At the r2SCAN+D3(BJ)-ATM level, C5H10N10O2 [P-1] shows a cell volume V (Z = 2) of 551.0 Å³.
According to r2SCAN meta-GGA, Ti2Pb [Cmcm, orthorhombic] has a cell volume V of 229.1 Å³ and a number of formula units Z of 4.
At the r2SCAN meta-GGA level, Hf2Ge [P-62m, hexagonal] shows a cell volume V of 174.8 Å³ and a number of atoms in the cell of 9.
According to HSE06 hybrid DFT, Ti3Mo2C5 [C2/m, monoclinic] has a cell volume V (Z = 2) of 198.6 Å³ and a volume per atom of 9.932 Å³.
At the PBE+U level, V2O3F [Amm2] shows a cell volume V of 131.3 Å³ and a number of formula units Z of 2.
At the r2SCAN+rVV10 level, CdTh5Se4 [C2/m, monoclinic] shows a cell volume V of 542.2 Å³ and a number of formula units Z of 2.
According to DFT (PBEsol), Sn6Te3Se2 [C2/m, monoclinic] has a cell volume V of 626.9 Å³ and a number of atoms in the cell of 22.
According to PET-OMat-S+D3(BJ) (machine-learned potential), ScInY2N4 [C2/m, monoclinic] has a cell volume V of 210.7 Å³ and a number of formula units Z of 2.
According to r2SCAN meta-GGA, Pt14CuGe [Cmmm, orthorhombic] has a cell volume V (Z = 2) of 487.0 Å³.
At the rev-vdW-DF2 level, Sc3CuNi2 [P4/mmm, tetragonal] shows a cell volume V (6 atoms) of 95.81 Å³ and a volume per atom of 15.97 Å³.
At the DFT (PBEsol) level, Al2SbCl [R-3m, rhombohedral] shows a cell volume V (hexagonal axes) of 278.8 Å³, a number of atoms in the cell of 12 and a volume per atom of 23.23 Å³.
At the r2SCAN meta-GGA level, Mg2Ru4SnSb [R-3m, rhombohedral] shows a cell volume V (hexagonal axes, 24 atoms) of 369.8 Å³ and a volume per atom of 15.41 Å³.